Simulation summary

Cu2UBr6 in C2/c
functional: r²SCAN+rVV10
volume of the conventional unit cell (Z = 4): 1049 Å³

Ti2MoVSi4 in Pmm2
functional: PBE
volume of the conventional unit cell (Z = 1): 116.1 Å³